K₃P₄F₃ (space group P2/m, No. 10) was studied in r2SCAN+rVV10, where its volume of the conventional unit cell (Z = 1) equals 177.2 Å³.